FeCoPdNi (Pmmm) by DFT-PBE (remark: another spin order may be lower) -> net magnetic moment 5.54 μB per formula unit
Ba$_{2}$SrF$_{6}$ (Fm-3m) by r2SCAN+U -> net magnetic moment 0.00 μB per formula unit
Cu$_{3}$ScO$_{3}$ (P-1) by DFT-r2SCAN -> net magnetic moment 0.00 μB per formula unit
LaSc$_{2}$Cu$_{9}$ (R-3m) by DFT-r2SCAN -> net magnetic moment 0.00 μB per formula unit
C15 HfZn$_{2}$ by revPBE -> net magnetic moment 0.83 μB per formula unit
Al$_{2}$SnS$_{4}$ (Fddd) by r2SCAN+rVV10 -> net magnetic moment 0.00 μB per formula unit
Sc8IrGa2 (C2/m) by DFT-r2SCAN -> net magnetic moment 0.00 μB per formula unit
Ba$_{4}$Sb$_{3}$Te$_{5}$F$_{7}$ (P3m1) by r2SCAN+rVV10 -> net magnetic moment 0.00 μB per formula unit
RhNi4 (I4/mmm) by r2SCAN+rVV10 -> net magnetic moment 4.03 μB per formula unit
Pt$_{2}$TeSe$_{4}$ (Fd-3m) by r2SCAN+rVV10 -> net magnetic moment 0.00 μB per formula unit
W$_{3}$VS$_{7}$Se (P3m1) by DFT (LDA) -> net magnetic moment 0.00 μB per formula unit
C$_{10}$H$_{24}$N$_{2}$NiO$_{6}$ (C2) by TASK -> net magnetic moment 2.00 μB per formula unit
Cs$_{2}$NiF$_{5}$ (P4/mmm) by DFT-PBEsol -> net magnetic moment 0.00 μB per formula unit
KBaPdTaO$_{6}$ (F-43m) by r2SCAN+rVV10 -> net magnetic moment 0.00 μB per formula unit
TiNbCu$_{4}$Al$_{2}$ (P4/mmm) by vdW-DF-cx (remark: doubtful; another spin order may be lower) -> net magnetic moment 0.64 μB per formula unit
VCr$_{2}$Si$_{6}$ (I4/mmm) by DFT-PBE -> net magnetic moment 0.00 μB per formula unit
LaCo2Pt3 (Cmmm) by DFT-r2SCAN (remark: another spin order may be lower) -> net magnetic moment 4.29 μB per formula unit
zinc-blende GaBi by r2SCAN+rVV10 -> net magnetic moment 0.00 μB per formula unit
AgZrF$_{6}$ (P-1) by DFT-r2SCAN -> net magnetic moment 0.00 μB per formula unit
TeSe$_{2}$ (C2/m) by optB86b-vdW -> net magnetic moment 0.00 μB per formula unit
Fr3AlCl6 (Pbcm) by r2SCAN+rVV10 -> net magnetic moment 0.00 μB per formula unit
Ba$_{2}$Mn$_{2}$As$_{2}$O (P6$_{3}$/mmc) by HSEsol (remark: not the ground state) -> net magnetic moment 10.00 μB per formula unit
SrCo$_{4}$CrO$_{7}$ (Cmc2$_{1}$) by PBE+U (remark: another spin order may be lower) -> net magnetic moment 2.00 μB per formula unit
MgVN$_{2}$ (P2/c) by DFT-r2SCAN -> net magnetic moment 0.00 μB per formula unit